Simulation summary

Ru2B3 [P6_3/mmc, No. 194], neutral ruthenium vacancy (VRu), at the Ru-rich extreme; r2SCAN meta-GGA; unrelaxed formation energy 4.23 eV; change of net moment 0.0 μB
LaCuOTe [P4/nmm, No. 129], neutral oxygen vacancy (VO), at the O-rich extreme; r2SCAN meta-GGA; unrelaxed formation energy 6.77 eV; change of net moment 0.0 μB
Ba3Y2Cu2PtO10 [C2/m], neutral O vacancy, site 8j at 0.02 0.28 0.72, O-rich; r2SCAN meta-GGA; unrelaxed formation energy 3.76 eV; change of net moment 0.0 μB
Sc4MgGa5 [P4/mmm], neutral Sc vacancy, site 2g at 0 0 0.4, Sc-rich; r2SCAN meta-GGA; unrelaxed formation energy 1.52 eV; change of net moment 0.2 μB
CaRu4Sn6 [I-42m, No. 121], neutral ruthenium vacancy (VRu), at the Ru-rich extreme; r2SCAN meta-GGA; unrelaxed formation energy 0.87 eV; change of net moment 0.0 μB
LaCuSb2 [P4/nmm, No. 129], neutral copper vacancy (VCu), at the Cu-rich extreme; r2SCAN+rVV10; unrelaxed formation energy 0.46 eV; change of net moment 0.0 μB
CaB2C2 [I4/mcm, No. 140], neutral carbon vacancy (VC), at the C-rich extreme; r2SCAN meta-GGA; unrelaxed formation energy 3.79 eV; change of net moment 0.0 μB
InSb2Te4 [R-3m, No. 166], neutral antimony vacancy (VSb), at the Sb-rich extreme; r2SCAN+rVV10; unrelaxed formation energy 0.81 eV
SrAl4O7 [C2/c], neutral Al vacancy, site 8f at 0.12 0.44 0.77, Al-rich; r2SCAN meta-GGA; unrelaxed formation energy 14.05 eV; change of net moment 1 μB
CaWO4 [I4_1/a, No. 88], neutral tungsten vacancy (VW), at the W-rich extreme; r2SCAN meta-GGA; unrelaxed formation energy 19.01 eV; change of net moment 2 μB
Ba4BiSbO8 [Cmmm], neutral O vacancy, site 8o at 0.26 0 0.27, O-rich; r2SCAN meta-GGA (remark: Another defect let the crystal relax to a form that is 3 meV per atom lower, so the crystal is unstable at 0 K); unrelaxed formation energy 4.35 eV; change of net moment 0.0 μB
Be2PN3 [Cmc2_1, No. 36], neutral nitrogen vacancy (VN), Wyckoff position 4a at (0, 0.35, 0.86), N-rich limit; r2SCAN meta-GGA; unrelaxed formation energy 5.17 eV; change of net moment 1 μB